First-principles data

| crystal | space group | method | remark | result |
|---|---|---|---|---|
| bismuth tantalum oxide (Bi4Ta2O11) | #2 | HSE06 hybrid DFT | - | cell volume (Z = 2) 498.4 Å³; volume per atom 14.66 Å³ |
| CaBi2O6 | P-31m | r2SCAN meta-GGA | - | cell volume 133.4 Å³; number of atoms in the cell 9 |
| holmium iridium silicide (HoIrSi) | #62 | r2SCAN meta-GGA | - | cell volume (12 atoms) 211.3 Å³ |
| yttrium titanium nitride (YTi3N5) | #57 | r2SCAN meta-GGA | - | cell volume 385.9 Å³; number of formula units Z 4; volume per atom 10.72 Å³ |
| Ca-Mg-Al compound CaMgAl | #189 | GGA-PBEsol | - | cell volume 225.7 Å³; number of atoms in the cell 9; volume per atom 25.08 Å³ |
| ordered Zn0.5Cd0.5Ac2O4 | #65 | r2SCAN meta-GGA | - | cell volume 443.0 Å³; number of atoms in the cell 28 |
| iron digermanide | #140 | HSE06 hybrid DFT | doubtful | cell volume 180.2 Å³; number of atoms in the cell 12 |
| zirconium vanadium nitride (ZrVN2) | #166 | r2SCAN meta-GGA | - | cell volume (hexagonal axes, Z = 3) 124.5 Å³; volume per atom 10.37 Å³ |
| ordered Ba0.5Ca2.5IrO6 | #1 | SevenNet-l3i5 (machine-learned potential) | - | cell volume (20 atoms) 299.1 Å³ |
| thorium hafnium oxide (ThHfO4) | #15 | r2SCAN meta-GGA | - | cell volume (Z = 4) 325.4 Å³; volume per atom 13.56 Å³ |
| beryllium zinc telluride (BeZn3Te4) | #215 | SCAN+rVV10 | - | cell volume 210.7 Å³; number of formula units Z 1 |
| lithium manganese neptunium oxide (LiMnNp2O8) | #65 | r2SCAN+U | - | cell volume 290.4 Å³; number of formula units Z 2; volume per atom 12.10 Å³ |
| YTaO4 | P-4m2 | PET-OMat-S (machine-learned potential) | - | cell volume (6 atoms) 69.98 Å³ |
| C15H13N5O2 | Pc | r2SCAN+rVV10 | - | cell volume (Z = 2) 686.7 Å³; volume per atom 9.810 Å³ |
| sodium aluminum phosphide (Na3AlP2) | #72 | r2SCAN+rVV10 | - | cell volume 527.8 Å³; number of atoms in the cell 24 |
| 2H-NbS2 | P63/mmc | GFN1-xTB (tight binding) | doubtful: it relaxed to a cell whose proportions differ from the given one's by over 8% | cell volume 93.77 Å³; number of formula units Z 2 |